Simulation summary

Na$_{3}$CrH$_{7}$ (Cm) by r²SCAN -> volume of the conventional unit cell (22 atoms) 223.5 Å³
K$_{2}$SiO$_{3}$ (P2$_{1}$/c) by HSE06 (remark: it relaxed far from the starting structure) -> volume of the conventional unit cell (72 atoms) 1243 Å³
ZnMn2Te4 (Fd-3m) by r²SCAN -> volume of the conventional unit cell (Z = 8) 1534 Å³
Na2SiTeO6 (P-1) by PBE -> volume of the conventional unit cell (20 atoms) 239.4 Å³
VSe$_{2}$ (Pa$\bar{3}$) by r2SCAN+D4 -> volume of the conventional unit cell 241.2 Å³, number of formula units Z 4, volume per atom 20.10 Å³
C15 ZrMo$_{2}$ (Fd$\bar{3}$m) by PBE -> volume of the conventional unit cell (Z = 8) 440.2 Å³
Zn$_{2}$SnGeSb$_{4}$ (I$\bar{4}$) by SevenNet-l3i5 (machine-learned potential) -> volume of the conventional unit cell 499.5 Å³, number of formula units Z 2
TiSiC$_{2}$ (P$\bar{4}$m2) by LDA -> volume of the conventional unit cell (4 atoms) 45.28 Å³
Cs$_{2}$SiAs$_{2}$ (Ibam) by rev-vdW-DF2 -> volume of the conventional unit cell (Z = 4) 704.8 Å³
ThAs$_{2}$O$_{7}$ (C2/c) by PBE -> volume of the conventional unit cell (40 atoms) 832.0 Å³
InGa$_{2}$B$_{2}$Bi$_{5}$ (R3m) by PET-MAD-S 1.6 (machine-learned potential) -> volume of the conventional unit cell (hexagonal axes, 30 atoms) 855.9 Å³
Mg3Fe9O16 (P2) by r2SCAN+U -> volume of the conventional unit cell 296.0 Å³, number of atoms in the cell 28
Mg$_{2}$SnSe$_{3}$ (P$\bar{3}$m1) by SevenNet-0 (machine-learned potential) -> volume of the conventional unit cell 140.5 Å³, number of formula units Z 1, volume per atom 23.42 Å³
BaZrO3 (R-3c) by SevenNet-0 (machine-learned potential) -> volume of the conventional unit cell (hexagonal axes) 462.0 Å³, number of atoms in the cell 30, volume per atom 15.40 Å³
TaNb$_{2}$Mo$_{5}$ (Fmmm) by MACE-MPA-0 (machine-learned potential) -> volume of the conventional unit cell (Z = 4) 530.5 Å³
Ta$_{2}$Nb$_{2}$VMoN$_{6}$ (P$\bar{6}$) by PBEsol -> volume of the conventional unit cell (12 atoms) 129.0 Å³
CSi$_{3}$ (P2/m) by PBE -> volume of the conventional unit cell 121.1 Å³, number of atoms in the cell 8
Pt$_{2}$PbSi (Pmc2$_{1}$) by PET-MAD-S 1.6 (machine-learned potential) -> volume of the conventional unit cell (Z = 2) 157.5 Å³, volume per atom 19.68 Å³
SbAsO$_{4}$ (C2/c) by r2SCAN+D4 -> volume of the conventional unit cell 296.4 Å³, number of formula units Z 4, volume per atom 12.35 Å³
Cu5CdSi8O20(OH)4 (P-1) by r2SCAN+U+rVV10 -> volume of the conventional unit cell 458.2 Å³, number of atoms in the cell 42
SrCuPb (I41md) by r²SCAN -> volume of the conventional unit cell (Z = 4) 334.1 Å³, volume per atom 27.84 Å³
C10H4F2O2Te (Pnma) by r2SCAN+rVV10 -> volume of the conventional unit cell (76 atoms) 907.4 Å³
Ba$_{2}$CaWO$_{6}$ (I4/m) by r2SCAN+rVV10 -> volume of the conventional unit cell 293.2 Å³, number of atoms in the cell 20, volume per atom 14.66 Å³
Zr$_{3}$Ti$_{2}$Zn (P4/mmm) by HISS -> volume of the conventional unit cell 120.0 Å³, number of atoms in the cell 6